First-principles data

When Fe11Si5 (space group Pm-3m, cubic) is calculated with DFT (PBEsol) (remark: doubtful: the average over energy may be far from the value at the Fermi level itself, and can even change the other way), the electron spin polarization in an energy window around EF is 39.64 %. When KPrS2 (space group R-3m) is calculated with DFT (PBEsol), the electron spin polarization in an energy window around EF is 100 % and the largest single-site spin moment (m_max) is 1.904 μB.